Simulation summary

HSE06 run on Cd1 K1 S4 Tl1 Zr1 (I222, No. 23) finished: conventional cell volume (16 atoms) = 421.0 Å³, volume per atom = 26.31 Å³
r2SCAN+rVV10 run on Fr2 Pt3 S4 (Fmmm, No. 69) finished: conventional cell volume (36 atoms) = 974.9 Å³
PBEsol run on Cd1 O6 Pt1 Sn2 (Cmmm, No. 65) finished: unit cell volume (Z = 2) = 252.0 Å³
LDA run on B2 cobalt aluminide finished: volume of the unit cell = 21.68 Å³, number of atoms in the cell = 2, volume per atom = 10.84 Å³
PBEsol run on Al1 As2 Ga4 P3 (Imm2, No. 44) finished: volume of the unit cell = 423.5 Å³, number of formula units Z = 2
MACE-MPA-0 (machine-learned potential) run on Ca2 La1 O6 Ta1 (I4/m, No. 87) finished: unit cell volume = 296.9 Å³, number of formula units Z = 2
r²SCAN run on Sc3AuZn3Si2 (P-62m) finished: unit-cell volume (Z = 1) = 152.5 Å³
r2SCAN+D4 run on SiCl2 (Cmcm) finished: cell volume = 379.2 Å³, number of formula units Z = 4, volume per atom = 31.60 Å³
r²SCAN run on Co1 Ni1 Se2 (Cm, No. 8) finished: unit cell volume (Z = 2) = 154.2 Å³
rev-vdW-DF2 run on rhombohedral nickel selenide finished: cell volume (hexagonal axes) = 285.6 Å³, number of atoms in the cell = 18
PBEsol run on Cr1 Rh2 (I4/mmm, No. 139) finished: cell volume V (Z = 2) = 76.78 Å³
PET-MAD-S 1.6 (machine-learned potential) run on rock-salt CdS (Fm-3m) finished: volume of the conventional unit cell (Z = 4) = 161.6 Å³